{"formula": "ZrMoPt4", "sg": "#47", "xc": "HISS", "volume of the conventional unit cell [Å³]": 94.37, "number of atoms in the cell": 6}
{"formula": "Fe3Co2Ni", "sg": "#123", "xc": "PET-OMat-S (machine-learned potential)", "unit cell volume (Z = 1) [Å³]": 68.76}
{"formula": "Zn3Al5", "sg": "#2", "xc": "DFT-r2SCAN", "cell volume V (Z = 2) [Å³]": 256.5, "volume per atom [Å³]": 16.03}
{"formula": "Mn2PdCu3O6", "sg": "#5", "xc": "PBE+U", "cell volume V (Z = 2) [Å³]": 282.5, "volume per atom [Å³]": 11.77}
{"formula": "MoTi", "sg": "#221", "xc": "EAM (force field)", "cell volume V (2 atoms) [Å³]": 32.75, "volume per atom [Å³]": 16.38}
{"formula": "chi-WCo3", "xc": "EAM (force field)", "unit cell volume (8 atoms) [Å³]": 97.13, "volume per atom [Å³]": 12.14}
{"formula": "Ta3Mo", "sg": "#225", "xc": "DFT-r2SCAN", "conventional cell volume [Å³]": 276.8, "number of atoms in the cell": 16}
{"formula": "Ti4Cu3Hg", "sg": "I4/mmm", "xc": "DFT-PBEsol", "unit cell volume (16 atoms) [Å³]": 235.8, "volume per atom [Å³]": 14.74}
{"formula": "double perovskite Sr2FeSbO6", "sg": "#14", "xc": "DFT-PBE", "unit cell volume [Å³]": 257.6, "number of atoms in the cell": 20}
{"formula": "MgInF5", "sg": "#15", "xc": "DFT-r2SCAN", "unit cell volume [Å³]": 366.0, "number of formula units Z": 4}
{"formula": "Ca3SiSe5", "sg": "#5", "xc": "DFT-r2SCAN", "unit cell volume (Z = 6) [Å³]": 1511, "volume per atom [Å³]": 27.99}
{"formula": "Ba3La2Y2O9", "sg": "#146", "xc": "MACE-MPA-0 (machine-learned potential)", "volume of the conventional unit cell (hexagonal axes, 48 atoms) [Å³]": 905.2}
{"formula": "Y2SnF8", "sg": "#12", "xc": "DFT-r2SCAN", "conventional cell volume (Z = 2) [Å³]": 291.9}
{"formula": "Ba2BiCoO6", "sg": "C2/m", "xc": "DFT-r2SCAN", "unit cell volume [Å³]": 583.6, "number of atoms in the cell": 40}
{"formula": "MgCdS2", "sg": "P-4m2", "xc": "MACE-MPA-0 (machine-learned potential)", "volume of the conventional unit cell [Å³]": 197.7, "number of formula units Z": 2, "volume per atom [Å³]": 24.71}
{"formula": "GeSi2O6", "sg": "#5", "xc": "DFT-PBE", "unit cell volume (18 atoms) [Å³]": 244.7}